First-principles data

crystal	space group	theory	remark	net magnetic moment [μB/formula unit]
BNiTa	Cmcm, No. 63	DFT (r2SCAN)	-	0.00
Ga2HLa	P3m1, No. 156	DFT (PBE)	-	0.00
CaF5Ru	C2/c, No. 15	DFT (PBE)	-	1.00
Yb7LuPd8	Pm-3m	DFT (r2SCAN)	the magnetic order is undecided	0.18
Fe4As5O13	P-1	DFT (r2SCAN)	not the ground state	19.00
Th3MnSb4N2	P4/nmm	DFT (r2SCAN)	-	0.00
perovskite KCoF3	Pm-3m	DFT (LDA)	not the ground state	0.00
HfLi2Mg2O5	C2/m, No. 12	DFT (r2SCAN)	-	0.00
ZrTiMn4	R3m	DFT (r2SCAN)	-	3.97
Fe2GeLa	P63/mmc, No. 194	LAK	another spin order may be lower	4.48
BaMnSi	P4/nmm	HSEsol	other calculations of this phase find no net moment	4.24
Zr3RhGa3Ge2	P-62m	DFT (r2SCAN)	-	0.5
Fe2KS4	I4/m, No. 87	r2SCAN+rVV10	-	0.00
Cs2InSnBr6	P4/mmm	r2SCAN+rVV10	-	0.00
CLuNTa	P4/nmm, No. 129	r2SCAN+rVV10	-	0.00
CaO12Sr3V4	P2/m, No. 10	r2SCAN+U	-	0.00
In2PbTe4	P-3m1, No. 164	r2SCAN+rVV10	-	0.00
TaCo2	P-1	DFT (r2SCAN)	doubtful: the cell isn't fully relaxed; another spin order may be lower	1.24
GaPSZn	R3m, No. 160	r2SCAN+rVV10	-	0.00
Cs3Li2Cl5	P-4m2	r2SCAN+rVV10	-	0.00
B6CuFeV	P63/mmc, No. 194	DFT (r2SCAN)	-	3.0
Fe4HfY	F-43m, No. 216	DFT (r2SCAN)	-	6.81
KLaNaO5Ta	P4/nmm, No. 129	DFT (r2SCAN)	-	0.00
Ba2NiO4	Fd-3m, No. 227	MS1	another spin order may be lower	2.00
As4Ni3RhSe4	P1, No. 1	DFT (r2SCAN)	-	0.00
AgAs2Sm	Pnma, No. 62	DFT (r2SCAN)	4f moments left out	0.00
Ca3O6Ru	R-3, No. 148	DFT (r2SCAN)	-	2.0
MnO2Sr2Te2Zn	Cm, No. 8	DFT (r2SCAN)	-	0.00
AgAsIn2Se2	I-4m2, No. 119	DFT (r2SCAN)	-	0.00
GaLaN2	P21/c, No. 14	DFT (PBE)	-	0.00
Ba2RaS5Ti	I4/mcm, No. 140	r2SCAN+rVV10	-	0.00
KN2O2Zr3	R-3m, No. 166	DFT (r2SCAN)	-	0.00